Computed values

Q: What does r²SCAN+U give for LiEuUF$_8$ in #82?
A: The Eu spin moment magnitude (with SOC) is 6.07 μ_B, the U spin moment magnitude (with SOC) is 1.38 μ_B and the net μ$_{spin}$ (SOC) is 7.85 μB per formula unit.

Q: What does HSE06 give for Sr2Ca4Te3Se3 in C2/m (remark: doubtful: it includes the strain energy of another functional's geometry)?
A: The alloy formation enthalpy from the Immm parent compounds SrCa$_2$Te$_3$ and SrCa$_2$Se$_3$ is 24.15 meV/atom.

Q: What does OFR2 give for CuAlSiSe$_4$ in #82?
A: The ΔE$_f$ is -0.57 eV/atom.

Task: estimate the r2SCAN result for a neutral vacancy on the Sr sublattice (VSr) in SrAg$_{11}$ in #141.
Answer: vacancy-induced Δμ$_{tot}$ 0.00 μ_B

Q: What does PET-MAD-S 1.6 (machine-learned potential) give for Al$_7$PAs$_2$Sb$_4$ in #160 (at 6 gigapascals)?
A: The cell volume per atom is 24.0 Å³ per atom.

Q: What does r²SCAN+rVV10 give for C$_3$H$_6$ClN$_3$O$_4$ in #36?
A: The electron effective mass is 5.10 mₑ.

Task: estimate the r²SCAN+rVV10 shifted to the HSE06 gap result for Ta2VS6 in Cm.
Answer: calculated absorption onset relative to the band gap 0.04 eV, direct absorption onset at α = 10 μm⁻¹ 1.14 eV, absorption coefficient at 589 nm from direct transitions 13 per μm and theoretical maximum power conversion efficiency of a 0.5 μm thick solar cell from direct absorption 30.9 %

Task: estimate the r2SCAN result for InGa3Sn3 in P63/m.
Answer: D(E$_F$) with spin-orbit interaction 0.48 per eV per atom